Compound  Space group  System  Functional  Remark  Result
YHfCoAs2  P6_3mc  (10-10) slab, thickness t = 10.4 Å  DFT (PBEsol)  -  surface formation energy 1.97 J/m²
Mn5As4  I4/m  -  r2SCAN meta-GGA  -  total magnetic moment per atom 0.00 μ_B/atom
Fe(100)/ZnGa2Se4(100) junction  -  -  r2SCAN+rVV10  -  d_min (film–substrate) 2.43 Å; dipole-induced potential shift at the interface -1.68 eV
amorphous Si61N39 at 2.618 g/cm³  -  -  r2SCAN with HSE06's shift  a learned potential made the glass; this method failed a lab check: refractive index  RI at 633 nm 3.200
FePt4  R-3m  -  DFT (PBEsol)  -  unit cell dimension a 2.733 Å; unit cell dimension c 33.52 Å
Sc5BSe4  I4/m  (101) slab, a half layer of Sc termination above Se  r2SCAN meta-GGA  -  average surface stress (f_xx + f_yy)/2 (positive in tension) 0.8 N/m
W2CoNiAl4  P4/mmm  -  r2SCAN meta-GGA  -  DOS near E_F (about ±0.2 eV) 0.385 states/eV per atom
ScAg4 on c-BN(110)  -  -  r2SCAN meta-GGA  -  interface energy 3.03 J/m²
YZnNiGe2  F222  -  WC  -  calculated energy gap 0.00 eV
RaPdO3  P6_3/mmc  -  r2SCAN shifted to the HSE06 gap  -  refractive index at 589 nm (E ⊥ c) 2.33; index of refraction for c-polarized light (589 nm) 2.63
Y2CuAl8  P4/mmm  -  r2SCAN meta-GGA  -  average interband dielectric loss factor ε″ over the 800–2500 nm band 30
In2AlN2As  P3m1  +2% biaxial strain in the (0001) plane  PET-OMat-S (machine-learned potential)  -  energy relative to the unstrained structure 6.081 meV per atom; direction-averaged in-plane stress σ_ip (positive for tension) 2.737 GPa
MgCo2O3  P4/mmm  -  r2SCAN+U  -  largest atom-resolved magnetic moment 2.59 μB; magnetization 0.00 T; lowest energy among non-FM spin configurations, referenced to FM -77 meV per magnetic atom
BaCu2SnSe4  Ama2  -  r2SCAN+rVV10  -  averaged Ba self-IFC 63 N/m; averaged Cu self-IFC 56 N/m; averaged Sn self-IFC 183 N/m; averaged Se self-IFC 109 N/m
GaAl7N8  Cm  nitrogen vacancy migration, ion charge: -3, path: the easiest  r2SCAN on a learned potential's paths  -  migration barrier 3.00 eV
Ta2AgCl12  P-1  -  r2SCAN+D3(BJ)  -  lowest ω_opt(Γ) (< 0 if imaginary) 39.00 cm⁻¹
RbF·2H2O  Pmc21  -  r2SCAN+rVV10  -  number of 2p electrons per fluorine atom in filled states 5.7; centre of gravity of the occupied F 2p states with respect to the top of the valence band -1.49 eV
Nb3TeI7  P3m1  positive charge carriers (holes)  HSE06 + spin-orbit coupling  -  Seebeck coefficient at room temperature and a carrier concentration of 1e+18 cm⁻³ 524 μV/K; Seebeck coefficient at room temperature and a carrier concentration of 1e+19 cm⁻³ 330 μV/K; Seebeck coefficient at room temperature and a carrier concentration of 1e+20 cm⁻³ 167 μV/K; Seebeck coefficient at room temperature and a carrier concentration of 1e+21 cm⁻³ 96 μV/K
Fe5Co6Ga  Immm  -  r2SCAN meta-GGA  -  elastic modulus c44 151 GPa; elastic modulus c55 80.2 GPa; elastic modulus c66 152 GPa
monoclinic FeAsO4  -  -  HSE06 hybrid DFT  -  calculated min. direct gap 4.14 eV; calculated fundamental gap including spin–orbit effects 4.13 eV
Nb2CN  P-6m2  (11-20) slab, thickness t = 7.5 Å  HSE06 hybrid DFT  doubtful: it includes the strain energy of another functional's geometry  surface formation energy 3.15 J/m²
Ca3Al3P  P2_1/m  -  r2SCAN meta-GGA  -  bare Drude plasma energy 2.60 eV; minimum Drude plasma frequency over polarization directions 0.75 eV; lowest plasmon excitation energy 12.98 eV; solar absorptance α_s (opaque) 49 %; light transmittance τ_v of a 10 nm layer 21 %; energy width ΔE of the hyperbolic window 0.76 eV
CsYZnTe3  Cmcm  -  r2SCAN+rVV10  -  elastic modulus c11 55.1 GPa; elastic modulus c12 13.6 GPa; elastic modulus c13 8.9 GPa; elastic modulus c22 28.1 GPa; elastic modulus c23 10.6 GPa; elastic modulus c33 68.0 GPa
interface between WSi2 and AlSb(001)  -  -  r2SCAN with HSE06 band edges  this method failed a lab check: a barrier's change between two contacts on one III–V crystal; this method failed a lab check: a barrier's change between two nitrides or other such compounds on Si or Ge  n-SBH 1.04 eV; p-SBH 0.53 eV
Hf5Mn4Co  P4/mmm  using the Hf5Ru4Co cell parameters  BLYP  -  calculated energy gap 0.00 eV
Sc6SnS4  Cmcm  -  r2SCAN meta-GGA  -  N_3d(E_F) of Sc in states/(eV·Sc atom) 0.82; N_5s(E_F) of Sn in states/(eV·Sn atom) 0.013; N_5p(E_F) of Sn in states/(eV·Sn atom) 0.30; N_3p(E_F) of S in states/(eV·S atom) 0.043
Sr2BiScO6  P2_1/c  conduction electrons  HSE06 + spin-orbit coupling  -  Seebeck coefficient at room temperature and a carrier concentration of 1e+18 cm⁻³ -498 μV/K; Seebeck coefficient at room temperature and a carrier concentration of 1e+19 cm⁻³ -307 μV/K; Seebeck coefficient at room temperature and a carrier concentration of 1e+20 cm⁻³ -147 μV/K; Seebeck coefficient at room temperature and a carrier concentration of 1e+21 cm⁻³ -48 μV/K
In5Sn2Bi4  P2/m  -  DFT (PBEsol)  -  atomic volume 27.9 A^3/atom
NbPd2  -  (110) film, about 9 Å thick, with Ta for the outermost Nb  HSE12s  -  E_vac − E_F 4.79 eV
HfTa2Nb3C6  P4/mmm  -  HISS  -  atomic volume 11.1 A^3/atom
Sr8ZnAl2  C2/m  -  r2SCAN meta-GGA  metallic, and in good metals electrons carry most of the heat  Pugh ratio (K/G) 1.57; P-wave velocity V_P 3.31 km/s; shear sound velocity 1.94 km/s; average sound velocity 2.15 km/s; Debye temperature 188 K; theoretical minimum κ_L 0.34 W/(m·K)
SrCoRuO5  C2/c  -  r2SCAN+U shifted to the HSE06 gap  -  calculated absorption edge offset above E_g 0.80 eV; direct absorption onset at α = 10 μm⁻¹ 2.55 eV; direct absorption coefficient at 589 nm 0.81 per μm; photovoltaic efficiency limit of a 0.5 μm film from direct optical transitions 12.4 %